Calculated properties

Within r²SCAN+rVV10, As4Ba2CaGa2 (C2/m) (temperature: 300 K) is found to have a lattice thermal conductivity along the a axis of 1.5 W/m-K, a LTC along the b-axis of 3.0 W/m-K and a phonon thermal conductivity parallel to c of 1.4 W/m-K.